We ran r2SCAN on hexagonal Ti₆Ge₂Sb in #189 and found that its 11 component of the elastic stiffness tensor in Voigt notation is 225 GPa, its 12 component of the elastic stiffness tensor in Voigt notation is 95.9 GPa, its 13 component of the elastic stiffness tensor in Voigt notation is 97.2 GPa, its 33 component of the elastic stiffness tensor in Voigt notation is 169 GPa and its 44 component of the elastic stiffness tensor in Voigt notation is 75.2 GPa. We ran r2SCAN shifted to the HSE06 gap on KMg2AlF8 in C2/m and found that its direct absorption edge (α = 1 μm⁻¹) is 9.06 eV, its calculated absorption onset energy minus bandgap is 0.23 eV, its direct absorption edge (α = 10 μm⁻¹) is 9.91 eV, its α_direct at λ = 589 nm is 0.00 per μm and its ideal solar cell efficiency for a 0.5 μm thick absorber with direct absorption only is 0.0 %. We ran r2SCAN+rVV10 shifted to the HSE06 gap on monoclinic Rb₂KTl₃Cl₆ in #12 and found that its direct absorption edge (α = 1 μm⁻¹) is 4.76 eV, its calculated absorption onset energy minus bandgap is 0.15 eV, its direct absorption edge (α = 10 μm⁻¹) is 5.30 eV, its α_direct at λ = 589 nm is 0.00 per μm and its ideal solar cell efficiency for a 0.5 μm thick absorber with direct absorption only is 0.0 %. We ran r2SCAN+rVV10 on orthorhombic Fr₂Pd₃Po₄ in #69 and found that its mean net atomic charge of Fr from Bader analysis is 0.75 e, its mean net atomic charge of Pd from Bader analysis is -0.29 e and its mean net atomic charge of Po from Bader analysis is -0.16 e. We ran r2SCAN+rVV10 with HSE06 band edges on the cubic GeTe(100)/cubic SnF₃(100) heterojunction and found that its VBO (GeTe relative to SnF₃) is 3.70 eV and its CBO (GeTe relative to SnF₃) is 0.0100 eV. When Sn on the Sr site in orthorhombic SrSnO₃ in #63 is calculated with r2SCAN with HSE06 band edges, the ZPL (h⁺ capture at q = 0) is 2.25 eV, the reorganisation energy λ for hole capture by a centre of charge 0 is 0.74 eV, the mean energy of the phonons coupled to hole capture by a centre of charge 0 is 55 meV, the lower bound on the HR factor for hole capture at charge 0 is 13.4, the crossing-point barrier for nonradiative multiphonon hole capture by the center in charge state 0 is 0.76 eV and the photoluminescence peak energy for radiative recombination of a valence-band hole with the defect in charge state 0 is 1.51 eV. When Al on Sn's site in SrSnSi3O9 in P-6c2 is calculated with r2SCAN with HSE06 band edges (remark: further charges may be stable), the unpaired electron count at charge 0 is 1 and the unpaired electron count at charge -1 is 0.00. When α-Zr₅Si₄ (at a temperature of 600 K) is calculated with r2SCAN (remark: metallic, and in good metals electrons carry most of the heat; by r2SCAN, their part is 8.9 W/(m K) at 300 K; the lattice part leaves out scattering by electrons, so may be too high), the intragrain lattice thermal conductivity along a for a grain size of 100 nm is 2.6 W/(m K), the intragranular κ_lat along the b axis (grain size 100 nm) is 2.6 W/(m K) and the c-axis κph within one 100 nm crystallite is 2.2 W/(m K).